Calculated properties

hexagonal Hf2Zr3Au3B (P63/mcm)
functional: r2SCAN+rVV10
unit-cell volume: 332.1 Å³
number of atoms in the cell: 18

tetragonal KCl4 (I41/amd)
functional: r2SCAN+rVV10
unit-cell volume (Z = 4): 572.6 Å³